Computed values

Within MS0, monoclinic Ca₄PBr₅ (space group C2/m) is found to have a unit cell volume of 626.4 Å³ and a number of formula units Z of 2.
tetragonal ScCu₁₆Ba₇O₁₆ (space group I-42m) was studied in r²SCANh, where its unit cell volume equals 1264 Å³ and its number of formula units Z equals 2.